Computed values

Within DFT-r2SCAN, ScW2Mo8 (space group C2/m) is found to have a hull distance of 18 meV per atom, a cohesion energy of 5.89 eV per atom, a total density of states (TDOS) at EF of 0.50 per eV per atom, a bare Sommerfeld coefficient of 13.1 mJ/(mol K²), a density ρ of 11.13 g/cm³ and a formation energy with SOC of 0.020 eV per atom.

CrPd15Sn4 (space group P4/mmm) was studied in DFT-r2SCAN, where its hull distance equals 12 meV per atom, its cohesion energy equals 4.32 eV per atom, its total density of states (TDOS) at EF equals 0.44 per eV per atom, its bare Sommerfeld coefficient equals 20.6 mJ/(mol K²), its density ρ equals 11.17 g/cm³ and its formation energy with SOC equals -0.415 eV per atom.

Within DFT-r2SCAN, Y6Mn2In (space group Immm) is found to have a hull distance of 42 meV per atom, a cohesion energy of 3.88 eV per atom, a total density of states (TDOS) at EF of 0.83 per eV per atom, a bare Sommerfeld coefficient of 17.64 mJ/(mol K²) and a density ρ of 5.06 g/cm³.

Within r2SCAN+rVV10, IMnTe (space group Pmmn) is found to have a hull distance of 88 meV per atom, a cohesion energy of 3.00 eV per atom, a total density of states (TDOS) at EF of 0.50 per eV per atom, a bare Sommerfeld coefficient of 3.54 mJ/(mol K²), a density ρ of 5.72 g/cm³ and a formation energy with SOC of -0.517 eV per atom.

Br3Eu2SbSr (space group P4/mmm) was studied in r2SCAN+rVV10, where its hull distance equals 52 meV per atom, its cohesion energy equals 3.96 eV per atom, its total density of states (TDOS) at EF equals 0.016 per eV per atom, its bare Sommerfeld coefficient equals 0.28 mJ/(mol K²), its density ρ equals 4.98 g/cm³ and its formation energy with SOC equals -1.954 eV per atom.

Within DFT-r2SCAN, In2Mg6Sr (space group P4/mmm) is found to have a hull distance of 14 meV per atom, a cohesion energy of 2.07 eV per atom, a total density of states (TDOS) at EF of 0.38 per eV per atom, a bare Sommerfeld coefficient of 8.01 mJ/(mol K²) and a density ρ of 3.31 g/cm³.

Within DFT-r2SCAN, Al6Au2Pd (space group Immm) is found to have a hull distance of 4 meV per atom, a cohesion energy of 4.15 eV per atom, a total density of states (TDOS) at EF of 0.32 per eV per atom, a bare Sommerfeld coefficient of 6.84 mJ/(mol K²), a density ρ of 6.86 g/cm³ and a formation energy with SOC of -0.573 eV per atom.

Within DFT-r2SCAN, MgTiPtCu (space group F-43m) is found to have a hull distance of 32 meV per atom, a cohesion energy of 4.56 eV per atom, a total density of states (TDOS) at EF of 0.73 per eV per atom, a bare Sommerfeld coefficient of 6.88 mJ/(mol K²), a density ρ of 9.15 g/cm³ and a formation energy with SOC of -0.559 eV per atom.

Within r2SCAN+rVV10, InSe4SnZn (space group Imma) is found to have a hull distance of 82 meV per atom, a cohesion energy of 3.23 eV per atom, a total density of states (TDOS) at EF of 0.28 per eV per atom, a bare Sommerfeld coefficient of 4.62 mJ/(mol K²), a density ρ of 5.81 g/cm³ and a formation energy with SOC of -0.564 eV per atom.

Cu5SrZn7 (space group Imm2) was studied in DFT-r2SCAN, where its hull distance equals 50 meV per atom, its cohesion energy equals 2.55 eV per atom, its total density of states (TDOS) at EF equals 0.37 per eV per atom, its bare Sommerfeld coefficient equals 11.2 mJ/(mol K²) and its density ρ equals 7.50 g/cm³.

Within DFT-r2SCAN, Tm4Ni2InGe4 (space group C2/m) is found to have a hull distance of 0.0 meV per atom, a total density of states (TDOS) at EF of 0.28 per eV per atom, a bare Sommerfeld coefficient of 7.2 mJ/(mol K²) and a density ρ of 9.54 g/cm³.

Within DFT-r2SCAN, Ir2PbY5 (space group I4/mcm) is found to have a hull distance of 23 meV per atom, a cohesion energy of 5.49 eV per atom, a total density of states (TDOS) at EF of 0.91 per eV per atom, a bare Sommerfeld coefficient of 17.20 mJ/(mol K²), a density ρ of 8.31 g/cm³ and a formation energy with SOC of -0.785 eV per atom.

CoFeP (space group P-62m) was studied in DFT-r2SCAN, where its hull distance equals 126 meV per atom, its cohesion energy equals 4.56 eV per atom, its total density of states (TDOS) at EF equals 0.15 per eV per atom, its bare Sommerfeld coefficient equals 1.08 mJ/(mol K²) and its density ρ equals 7.55 g/cm³.

Within DFT-r2SCAN, In5MgRh (space group P4/mmm) is found to have a hull distance of 60 meV per atom, a cohesion energy of 2.95 eV per atom, a total density of states (TDOS) at EF of 0.38 per eV per atom, a bare Sommerfeld coefficient of 6.23 mJ/(mol K²) and a density ρ of 7.39 g/cm³.

Within DFT-r2SCAN, Ga4NbNi5 (space group P4/mmm) is found to have a hull distance of 66 meV per atom, a cohesion energy of 4.44 eV per atom, a total density of states (TDOS) at EF of 0.54 per eV per atom, a bare Sommerfeld coefficient of 12.8 mJ/(mol K²) and a density ρ of 8.96 g/cm³.

CoSiY (space group P4/nmm) was studied in DFT-r2SCAN, where its hull distance equals 0.0 meV per atom, its cohesion energy equals 5.22 eV per atom, its total density of states (TDOS) at EF equals 0.45 per eV per atom, its bare Sommerfeld coefficient equals 3.18 mJ/(mol K²) and its density ρ equals 5.55 g/cm³.

NbMoRhIr (space group Pmmm) was studied in DFT-r2SCAN, where its hull distance equals 52 meV per atom, its cohesion energy equals 6.56 eV per atom, its total density of states (TDOS) at EF equals 0.74 per eV per atom, its bare Sommerfeld coefficient equals 6.96 mJ/(mol K²), its density ρ equals 13.27 g/cm³ and its formation energy with SOC equals -0.405 eV per atom.

Within DFT-r2SCAN, Co4Ni2Pd3 (space group C2/m) is found to have a hull distance of 70 meV per atom, a cohesion energy of 4.46 eV per atom, a total density of states (TDOS) at EF of 0.71 per eV per atom, a bare Sommerfeld coefficient of 15.12 mJ/(mol K²) and a density ρ of 10.12 g/cm³.

Within r2SCAN+rVV10, As3Sr3Zn (space group Cmce) is found to have a hull distance of 64 meV per atom, a cohesion energy of 3.52 eV per atom, a total density of states (TDOS) at EF of 0.64 per eV per atom, a bare Sommerfeld coefficient of 10.57 mJ/(mol K²) and a density ρ of 4.68 g/cm³.

Within DFT-r2SCAN, La3CoZn (space group C2/m) is found to have a hull distance of 57 meV per atom, a cohesion energy of 3.71 eV per atom, a total density of states (TDOS) at EF of 0.68 per eV per atom, a bare Sommerfeld coefficient of 8.05 mJ/(mol K²) and a density ρ of 6.73 g/cm³.

Within DFT-r2SCAN, Pd5Pt (space group P-6m2) is found to have a hull distance of 44 meV per atom, a cohesion energy of 4.34 eV per atom, a total density of states (TDOS) at EF of 1.43 per eV per atom, a bare Sommerfeld coefficient of 20.22 mJ/(mol K²), a density ρ of 13.34 g/cm³ and a formation energy with SOC of 0.023 eV per atom.

B4FeY (space group Pbam) was studied in DFT-r2SCAN, where its hull distance equals 0.0 meV per atom, its cohesion energy equals 6.18 eV per atom, its total density of states (TDOS) at EF equals 0.20 per eV per atom, its bare Sommerfeld coefficient equals 2.82 mJ/(mol K²) and its density ρ equals 5.43 g/cm³.

Bi5CaY4 (space group Immm) was studied in r2SCAN+rVV10, where its hull distance equals 25 meV per atom, its cohesion energy equals 4.31 eV per atom, its total density of states (TDOS) at EF equals 0.24 per eV per atom, its bare Sommerfeld coefficient equals 5.8 mJ/(mol K²), its density ρ equals 7.57 g/cm³ and its formation energy with SOC equals -1.076 eV per atom.

Mo15Ti (space group Cmmm) was studied in DFT-r2SCAN, where its hull distance equals 0.0 meV per atom, its cohesion energy equals 5.62 eV per atom, its total density of states (TDOS) at EF equals 0.48 per eV per atom, its bare Sommerfeld coefficient equals 18.2 mJ/(mol K²) and its density ρ equals 9.88 g/cm³.